Calculated properties

crystal	symmetry	theory	result
Cs7Au5H2	Immm	r2SCAN	hydrogen electric field gradient (Vzz) 1.24 ×10²¹ V/m²; ηQ(H) 0.05; H quadrupolar coupling constant CQ (absolute value) 0.086 MHz; maximum hydrogen nuclear quadrupole resonance (NQR) frequency 0.066 MHz
(C6H8N2)(C6I2F4)	P-1	r2SCAN+rVV10	elastic constant C44 7.0 GPa; elastic constant C55 16.9 GPa; elastic constant C66 11.4 GPa; elastic constant C14 -3.5 GPa; elastic constant C15 -11.9 GPa; elastic constant C16 4.5 GPa